Q: What does PBE give for hexagonal B1 Cr2 P2 V2 (No. 189) (remark: another spin order may be lower)?
A: The magnetic moment is 0.60 μB per formula unit.

Q: What does r²SCAN give for monoclinic O5 Pa1 Sb1 (No. 15)?
A: The total spin moment is 0.00 μB per formula unit.

Task: estimate the r²SCAN+rVV10 result for tetragonal As1 Be1 Na1 O4 (No. 82).
Answer: magnetic moment 0.00 μB per formula unit

Q: What does r²SCAN give for hexagonal Fe1 P2 Zn1 (No. 194)?
A: The net magnetic moment is 0.00 μB per formula unit.

Task: estimate the r²SCAN result for orthorhombic Al2 Be1 Ge1 O6 (No. 62).
Answer: total magnetic moment per formula unit 0.00 μB

Task: estimate the r²SCAN result for tetragonal Fe2 Si2 Sr1 (No. 139).
Answer: net magnetic moment 0.00 μB per formula unit

Task: estimate the r²SCAN result for tetragonal Ba4 Sb4 Si1 (No. 137).
Answer: total spin moment per formula unit 0.00 μB

Task: estimate the r²SCAN+U+rVV10 result for rhombohedral Fe1 In1 O4 Zn1 (No. 160).
Answer: net moment per formula unit 0.00 μB